Simulation summary

| formula | space group | system | method | remark | result | experiment |
|---|---|---|---|---|---|---|
| AuRbPo | P6_3/mmc, No. 194 | - | LDA | - | formation energy per atom -0.51 eV atom⁻¹ | - |
| α-Mg | - | at 1 GPa | GGA-PBEsol | - | calculated band gap Eg 0.00 eV | Mg (hex, P63/mmc) at ambient pressure: band gap 0 eV (a metal, no gap) |
| CuCa2N2 | I4/mmm, No. 139 | - | r²SCAN | the magnetic order is undecided | magnetization M 0.19 Bohr magnetons per atom | - |
| KVO3·H2O | Pnma | - | DD-r²SCANH | - | bandgap difference (lowest direct − fundamental, DD-r2SCANH) 0.10 eV | - |